[RPBE] Ge-III: volume of the conventional unit cell (12 atoms) = 267.2 Å³
[PBE+D3(BJ)] Al1 As1 In1 P1 (Pmm2, No. 25): cell volume = 288.3 Å³, number of formula units Z = 3, volume per atom = 24.02 Å³
[DFT-LDA] Al2 Ca1 Sb1 (P4/mmm, No. 123): conventional cell volume (4 atoms) = 85.27 Å³, volume per atom = 21.32 Å³
[MS2] Cu1 In3 Mg3 Rh2 (P-62m, No. 189): unit cell volume = 155.4 Å³, number of atoms in the cell = 9
[r2SCAN+U] CdCo16Ge7O32 (P-43m): unit-cell volume = 588.6 Å³, number of atoms in the cell = 56
[EAM (force field)] Pd1 Ta4 (I4/m, No. 87): unit cell volume = 178.9 Å³, number of atoms in the cell = 10
[GGA-PBE] Pb6 Se7 Sn1 (R-3, No. 148): unit cell volume (hexagonal axes) = 1248 Å³, number of atoms in the cell = 42, volume per atom = 29.72 Å³
[rev-vdW-DF2] Au2 Ge2 Te5 (P-3m1, No. 164): unit cell volume = 231.5 Å³, number of atoms in the cell = 9
[r²SCAN] Ga2 Ni3 Si4 (Immm, No. 71): volume of the conventional unit cell (Z = 2) = 242.3 Å³
[GGA-PBEsol] CdSiH6 (R-3): cell volume V (hexagonal axes) = 219.2 Å³, number of formula units Z = 3
[rVV10] P3 W2 (P6_3/mmc, No. 194): unit cell volume (10 atoms) = 168.4 Å³
[r2SCAN+U] As2 Ni3 O8 (Cmce, No. 64): cell volume = 546.5 Å³, number of formula units Z = 4
[GGA-PBEsol] Bi1 F6 Sc1 (R-3, No. 148): unit cell volume (hexagonal axes, 24 atoms) = 456.4 Å³, volume per atom = 19.02 Å³
[r²SCAN] Ca2 Ir1 P2 (C2/m, No. 12): unit cell volume (20 atoms) = 416.0 Å³, volume per atom = 20.80 Å³
[r2SCAN+D3(BJ)-ATM] Ga1 O6 Sc3 (R3, No. 146): cell volume (hexagonal axes) = 354.4 Å³, number of atoms in the cell = 30
[r2SCAN+rVV10] Ba5 C12 N12 O12 Sr1 (R-3, No. 148): volume of the unit cell (hexagonal axes, Z = 3) = 1672 Å³